crystal; symmetry; system; method; remark; result; measured
cubic AuNi3; Pm-3m; on the lattice of AuCu3; DFT-PBEsol; -; magnetic moment 0.37 μB/atom; unstrained Ni0.75Au0.25 (alloy, Fm-3m): saturation moment per atom 0.32 μB (quenched solid solution, from saturation magnetisation extrapolated to 0 K)
rhombohedral Fe4Co8Ga3Ge; R-3m; -; DFT-r2SCAN; -; "plasma frequency 5.44 eV; rms Fermi velocity 7.12 ×10⁵ m/s; resistivity times mean free path 13.5 ×10⁻¹⁶ Ω m²; lowest plasma frequency 5.21 eV; highest plasma frequency 5.56 eV; resistivity times mean free path along best axis 12.7 ×10⁻¹⁶ Ω m²"; -
MgZnO2; C2/m; -; PET-MAD-S 1.6 (machine-learned potential); -; volume 9.5 Å³/atom; -
Cs2Pt3Te4; Fmmm; (110) surface, 12.1 Å film; DFT-HSE06; -; work function 4.01 eV; -
orthorhombic KLiGeO3; Cmcm; -; DFT-r2SCAN; -; distance to the next valence band 0.00 eV; -
monoclinic MnTiSe3; C2/m; -; DFT-r2SCAN; -; "field gradient Vzz (Mn) 2.03 ×10²¹ V/m²; field gradient's asymmetry (Mn) 0.15; quadrupole coupling size (Mn) 16.2 MHz; highest NQR line (Mn) 4.84 MHz; field gradient Vzz (Ti) 0.68 ×10²¹ V/m²; field gradient's asymmetry (Ti) 0.23"; -
tetragonal CaPd2As2(0 0 1); I4/mmm; outermost layer a half layer of Ca, subsurface As; DFT-r2SCAN; -; work function 2.86 eV; -
tetragonal Ru2CoNiAl4; P4mm; -; PBEsol+DMFT; -; "largest lasting moment of a d shell in the paramagnet 0.169 μB; largest instantaneous moment of a d shell 1.368 μB; mass enhancement of the quasiparticles 1.221"; -
hexagonal NdCuSn; P6_3mc; -; DFT-r2SCAN; 4f levels left out; computed band gap 0.00 eV; -
trigonal ScGeIO6; P312; -; DFT-r2SCAN; doubtful: two programs disagree under PBEsol; lowest optical phonon at the zone centre (negative if imaginary) -103.3 cm⁻¹; -
orthorhombic SrZn2O3; Immm; -; DFT-r2SCAN; -; formation energy -2.06 eV/atom; -
rhombohedral ordered Cd0.75Zn0.25Se; R3m; at 3 GPa; DFT-PBEsol; -; lowest optical phonon at the zone centre (negative if imaginary) 22.76 cm⁻¹; -
monoclinic SrMnNiSi2; C2; on the lattice of SrMnNiGe2; DFT-HSE06; -; magnetic moment 0.70 μB/atom; -
tetragonal ordered Hf0.6Ti0.4N; I4/mmm; neutral V_Hf (site 2 of 2), 50-atom cell, from the pure elements; DFT-PBEsol; -; formation energy 2.70 eV; -
La2Au3Al4Sn; P-4m2; -; DFT-r2SCAN; -; "interband ε2 (3 eV) 14; interband ε2 (5 eV) 8.2"; -
γ-calcium orthosilicate; -; -; DFT-r2SCAN; -; "vibrational free energy (50 K) 77 meV/atom; vibrational free energy (100 K) 76 meV/atom; vibrational free energy (200 K) 69 meV/atom; vibrational free energy (298 K) 55 meV/atom; vibrational free energy (600 K) -22 meV/atom; vibrational free energy (1000 K) -179 meV/atom"; -